AlGa3SnAs2Se (#8) was studied in HSE06 hybrid DFT, where its unit cell volume (16 atoms) equals 399.6 Å³.

Within DFT (PBEsol), Pb2HfSnO6 (#25) is found to have a unit cell volume (Z = 1) of 138.7 Å³.

Sc4GeTe4 (#164) was studied in r²SCAN+D4, where its unit cell volume equals 242.4 Å³ and its number of atoms in the cell equals 9.

Within DFT (PBEsol), Ni3Ag3Sn2 (#25) is found to have a unit cell volume (Z = 1) of 121.9 Å³ and a volume per atom of 15.24 Å³.

InAuPdSn (#156) was studied in r2SCAN meta-GGA, where its unit cell volume (Z = 1) equals 84.77 Å³.

Within HSE12+SOC, Hf2TiN2 (#12) is found to have a unit cell volume of 128.5 Å³ and a number of atoms in the cell of 10.

CaCr4C4 (#87) was studied in revTPSS, where its unit cell volume (Z = 2) equals 191.2 Å³.

Within PET-OMAD-S (machine-learned potential), Zn4SiGe3As8 (#5) is found to have a unit cell volume of 713.7 Å³ and a number of atoms in the cell of 32.

CsLaThGeS2 (#156) was studied in r²SCAN+rVV10, where its unit cell volume equals 185.6 Å³ and its number of atoms in the cell equals 6.

cesium hydride (#194) was studied in r2SCAN meta-GGA, where its unit cell volume equals 126.1 Å³, its number of formula units Z equals 2 and its volume per atom equals 31.53 Å³.

Within DFT (PBE), half-Heusler MgCuBi (#216) is found to have a unit cell volume of 271.4 Å³ and a number of formula units Z of 4.

FeAlGe (#131) was studied in vdW-DF3-opt1, where its unit cell volume equals 86.50 Å³ and its number of formula units Z equals 2.